Computed values

r²SCAN run on AgLaOSe (P4/nmm, No. 129) finished: cell volume V = 160.6 Å³, number of atoms in the cell = 8
r²SCAN run on C4Hf4Zr (C2/m, No. 12) finished: cell volume V = 252.7 Å³, number of formula units Z = 2
r2SCAN+rVV10 run on O6Rh2SbTl (C2/m, No. 12) finished: cell volume V (Z = 2) = 318.4 Å³
HSE run on Au6Cu2In (Immm, No. 71) finished: cell volume V (18 atoms) = 303.3 Å³
r²SCAN run on B4HfIr4Ta (P1, No. 1) finished: cell volume V = 117.3 Å³, number of atoms in the cell = 10
r2SCAN+rVV10 run on AgBr4Cs2 (P4/mmm, No. 123) finished: cell volume V (Z = 1) = 291.1 Å³
MACE-MPA-0 (machine-learned potential) run on wurtzite BN finished: cell volume V (Z = 2) = 23.41 Å³, volume per atom = 5.852 Å³
revPBE run on fluorite-type O2Sn (Fm-3m, No. 225) finished: cell volume V (12 atoms) = 142.1 Å³
PET-OMat-S+D3(BJ) (machine-learned potential) run on γ-AlH3 finished: cell volume V (24 atoms) = 223.2 Å³
r²SCAN run on PbPt2Sc2 (P4/mbm, No. 127) finished: cell volume V (Z = 2) = 195.3 Å³
PET-OMat-S (machine-learned potential) run on P7Pt8Sb5Sr2 (P1, No. 1) finished: cell volume V = 453.1 Å³, number of formula units Z = 1
r²SCAN run on NaZn2 (P6/mmm, No. 191) finished: cell volume V (3 atoms) = 55.38 Å³, volume per atom = 18.46 Å³
SevenNet-0 (machine-learned potential) run on ordered Mg0.125Cd0.125Zn0.75O (Cm, No. 8) finished: cell volume V (32 atoms) = 413.0 Å³, volume per atom = 12.91 Å³
GGA-PBEsol run on CFKO3Sr (P-6m2, No. 187) finished: cell volume V = 111.5 Å³, number of atoms in the cell = 7
r2SCAN+D4 run on Bi2Cl (C2/m, No. 12) finished: cell volume V = 822.2 Å³, number of formula units Z = 8, volume per atom = 34.26 Å³
PET-MAD-S 1.6+D3(BJ) (machine-learned potential) run on AlInN3Sc (Cm, No. 8) finished: cell volume V = 256.7 Å³, number of atoms in the cell = 24
r²SCAN run on As4Ga5Sb (Cmc2_1, No. 36) finished: cell volume V = 957.6 Å³, number of formula units Z = 4
r2SCAN+D3(BJ) run on CaCdCu2O8Sn4 (I4mm, No. 107) finished: cell volume V = 464.2 Å³, number of atoms in the cell = 32
PET-MAD-S 1.6 (machine-learned potential) run on BiIn2 (P-6m2, No. 187) finished: cell volume V = 86.04 Å³, number of atoms in the cell = 3, volume per atom = 28.68 Å³
GGA-PBEsol run on BeCd3Te4 (I-42m, No. 121) finished: cell volume V = 490.6 Å³, number of formula units Z = 2, volume per atom = 30.66 Å³
r²SCAN run on C4HfTi3 (R-3m, No. 166) finished: cell volume V (hexagonal axes) = 257.8 Å³, number of formula units Z = 3, volume per atom = 10.74 Å³
r2SCAN+rVV10 run on In3S4Sb (Pnma, No. 62) finished: cell volume V (32 atoms) = 785.0 Å³
r²SCAN run on Ag3BiAl4O12 (Im-3) finished: cell volume V = 395.2 Å³, number of formula units Z = 2
r²SCAN run on Cu4MnScZn2 (P4/mmm, No. 123) finished: cell volume V = 109.0 Å³, number of formula units Z = 1, volume per atom = 13.62 Å³
LAK run on HfRuRhAl (F-43m) finished: cell volume V = 249.5 Å³, number of formula units Z = 4
r²SCAN run on Fe2Ge3Mn (Cmmm, No. 65) finished: cell volume V = 176.6 Å³, number of atoms in the cell = 12, volume per atom = 14.72 Å³
GGA-PBE run on BaCaSiO4 (P3m1) finished: cell volume V (14 atoms) = 209.4 Å³
PET-OMAD-S+D3(BJ) (machine-learned potential) run on SbScTe3 (P3m1, No. 156) finished: cell volume V (5 atoms) = 159.7 Å³
r²SCAN run on Sn3ZnZr5 (Pnma, No. 62) finished: cell volume V (36 atoms) = 794.5 Å³
HSE06+D3 run on Cl6HfLi2 (R-3, No. 148) finished: cell volume V (hexagonal axes, 27 atoms) = 582.1 Å³
GGA-PBEsol run on KMoO3F (Pnma) finished: cell volume V = 377.0 Å³, number of formula units Z = 4
r²SCAN run on GeI2 (Fd-3m, No. 227) finished: cell volume V = 1792 Å³, number of atoms in the cell = 48